Q: What does r²SCAN give for AgAlCr4S8 [F-43m]?
A: The net spin moment is 0.00 Bohr magnetons per atom.

Measurements on RbCaF3 (Pm-3m) find a shear modulus of 27.28 GPa (cubic perovskite, 298 K, Hill average of measured single-crystal elastic constants, ultrasonic pulse) and a Poisson's ratio of 0.27 (cubic perovskite, 298 K, Hill average of measured single-crystal elastic constants, ultrasonic pulse).
Task: estimate the GGA-PBE result for cubic rubidium calcium fluoride.
Answer: aggregate shear modulus 26.2 GPa, E (polycrystalline average) 66.4 GPa, ν (polycrystalline) 0.266, c11 99.6 GPa, c12 21.1 GPa and c13 21.1 GPa

Task: estimate the r²SCAN result for Bi3O4Cl [C2/c] (temp. 300 K).
Answer: v_median of heat carriers along the axis of largest κ 1.2 km/s and median lifetime of phonons carrying heat along the best-conducting direction 3.5 ps

Q: What does HSE give for BaLa2ZnS5 [I4/mcm]?
A: The calculated smallest valence-to-conduction band separation at the same k-point is 2.29 eV and the calculated SOC-corrected band gap is 2.28 eV.

Task: estimate the r²SCAN result for the 193Ir Mössbauer spectrum of CaIr2Zn2B [P4/mmm].
Answer: δ(Ir) relative to metallic Ir -0.13 mm/s

Q: What does HSE06 with spin-orbit coupling where it matters, over all directions give for In2GeTe [I-42d]?
A: The effective mass of electrons is 0.03 m_0.

Q: What does GGA-PBEsol give for the (100) surface of BaRh2GeP [I4mm] (4.0 Å film) (remark: doubtful)?
A: The DOS within ~0.2 eV of EF is 0.651 states/eV per atom.

Task: estimate the r²SCAN result for Ca2Cu4GaGe3 [P-4m2].
Answer: Ca 3d projected DOS at the Fermi level (states/eV per Ca atom) 0.32, Cu 3d projected DOS at the Fermi level (states/eV per Cu atom) 0.14, Ga 4s projected DOS at the Fermi level (states/eV per Ga atom) 0.084, Ga 4p projected DOS at the Fermi level (states/eV per Ga atom) 0.38, Ge 4s projected DOS at the Fermi level (states/eV per Ge atom) 0.041 and Ge 4p projected DOS at the Fermi level (states/eV per Ge atom) 0.52

Q: What does r²SCAN+rVV10 give for Cs4Pm3BiS8 [R-3m]?
A: The E(VB) − E(VB−1) is 0.27 eV.

Q: What does HSE give for Mg2AgAl [P63/mmc] (on the lattice of Mg2PdAl)?
A: The calculated VBM–CBM gap is 0.00 eV.

Task: estimate the r²SCAN result for La2ON [P-3m1].
Answer: calculated VBM–CBM gap 0.00 eV

Task: estimate the r²SCAN+rVV10 result for YH2Cl [R-3m].
Answer: 4d orbital population per Y atom (occupied states) 1.9, Y 4d-band center vs. VBM (occupied states) -4.16 eV, 1s orbital population per H atom (occupied states) 1.2, H 1s-band center vs. VBM (occupied states) -4.07 eV, 3p orbital population per Cl atom (occupied states) 5.4 and Cl 3p-band center vs. VBM (occupied states) -4.29 eV

Q: What does r²SCAN with HSE06 band edges give for N_Ga in Ga3AlN4 [P-43m]?
A: The emission FWHM at 300 K for hole capture in charge state 0 is 0.62 eV.

Q: What does r²SCAN with HSE06 band edges give for O vacancy in BaHf2O5 [C2/m] (site 4i at 0.3 0 0.62) (remark: further charges may be stable)?
A: The number of singly occupied orbitals in the +2 charge state is 0.00, the number of singly occupied orbitals in the +1 charge state is 1 and the number of singly occupied orbitals in the 0 charge state is 0.00.

Q: What does a dielectric-dependent hybrid+SOC give for the junction between K0.5Ag0.5TaO3 and Sr0.5Pb0.5TiO3, strained to SrTiO3 (001)?
A: The valence band offset Ev(K0.5Ag0.5TaO3) − Ev(Sr0.5Pb0.5TiO3) is -0.852 eV, the calculated bandgap of K0.5Ag0.5TaO3 is 3.50 eV and the calculated bandgap of Sr0.5Pb0.5TiO3 is 2.54 eV.

Task: estimate the r²SCAN result for BaAu4Sn6 [P-6m2].
Answer: density of states at the Fermi energy including spin-orbit interaction 0.37 per eV per atom

Task: estimate the r²SCAN result for 10H-zinc sulfide (temp. 300 K).
Answer: cubic force at classical thermal amplitudes (% of harmonic) 21, 4ph percentage of the scattering rate of heat-carrying modes 17 and percentage of lattice thermal conductivity from wave-like tunnelling 2

Task: estimate the r²SCAN result for Sn2SiC [P3m1] (+2% uniaxial strain along [0001]).
Answer: lowest optical-branch frequency at the BZ center (negative for an imaginary mode) 63.61 cm^-1

Q: What does r²SCAN with HSE06 band edges give for Mg_i in MgCdO2 [R-3m] (remark: further charges may be stable)?
A: The E_ZPL (hole capture, initial charge +1) is 2.75 eV, the Franck–Condon shift for hole capture at charge +1 is 0.69 eV, the Eem (radiative h⁺ capture, initial charge +1) is 2.06 eV and the emission FWHM at 300 K for hole capture in charge state +1 is 0.56 eV.

Q: What does PBE+U give for Cs2W3O9(TeO3) [P63]?
A: The total (electronic + ionic) dielectric constant is 36.2.

Q: What does r²SCAN give for TmMgSn [I4/mmm]?
A: The interband imaginary permittivity ε″ at 0.5 eV is 29, the interband imaginary permittivity ε″ at 0.75 eV is 26, the interband imaginary permittivity ε″ at 1 eV is 24, the interband imaginary permittivity ε″ at 1.25 eV is 20, the interband imaginary permittivity ε″ at 1.5 eV is 18 and the interband imaginary permittivity ε″ at 2 eV is 16.

Q: What does r²SCAN give for Pt3CuAu2 [P-3m1]?
A: The lightness in the CIE L*a*b* color space is 85, the a* is 0.00, the CIELAB b* is 5 and the C* value in CIELAB color space is 5.

Task: estimate the r²SCAN shifted to the HSE06 gap result for MgZnSeS [P3m1].
Answer: ordinary refractive index at 589 nm 2.32 and refractive index nc at 589 nm 2.27

Task: estimate the r²SCAN+U result for K4Cu3O2(BO3) [P21/m].
Answer: calculated density 3.09 g/cm³ and decomposition energy ΔEd (compound minus competing phases) 49 meV/atom

Task: estimate the r²SCAN result for BaTa2O6 [P-31m].
Answer: mean atomic volume 15.7 Å³ per atom

Q: What does BEEF-vdW give for cubic perovskite RbPbCl3 [Pm-3m] (compare: mixture)?
A: The BEEF-vdW formation energy is -1.635 eV per atom, the Bayesian error estimate for the energy of formation (BEEF-vdW) is 0.140 eV per atom, the spread in the energy relative to the mixture of competing phases is 39 meV/atom and the fraction of the ensemble in which it is lower in energy than the mixture of competing phases is 15 %.

Q: What does r²SCAN give for TiRuAs [P-62m]?
A: The worst-axis resistivity scaling figure of merit ρ0 × λ is 31.6 ×10⁻¹⁶ Ω m².

Task: estimate the r²SCAN result for TbGa6 [P4/nbm].
Answer: lightness in the CIE L*a*b* color space 84, a* 2, CIELAB b* -2 and C* value in CIELAB color space 3

Task: estimate the PET-OMAD-S (machine-learned potential) result for SnHfO3 [R3m].
Answer: c44 47.82 GPa, Hill-averaged Poisson ratio 0.311, vL (polycrystal) 4.975 km/s, speed of sound (shear waves, polycrystal) 2.606 km/s and Debye temperature from elastic constants 359.5 K

Q: What does PET-OMat-S (machine-learned potential) give for MgTiZn6 [P4/mmm]?
A: The bulk elastic modulus is 75 GPa.

Task: estimate the r²SCAN result for Ca2NiGa2 [C2/m].
Answer: 450 nm reflectance 50 %, 550 nm reflectance 60 %, 633 nm reflectance 62 % and 650 nm reflectance 61 %

Q: What does r²SCAN give for AuTi4N2S [P-6m2]?
A: The S quadrupolar coupling magnitude is 5.60 MHz and the maximum sulfur nuclear quadrupole resonance (NQR) frequency is 2.80 MHz.